DFT results

Calculations on ScAlN2(110) [wurtzite (10-10)] with an Ir(100) overlayer with r2SCAN+rVV10 yield a shortest film–substrate distance of 2.03 angstrom and an interface dipole Δ of 2.43 eV.
With r2SCAN+rVV10, we obtain for ThSe2(101) with a SiO2(100) [I-42d] overlayer a shortest film–substrate distance of 2.11 angstrom.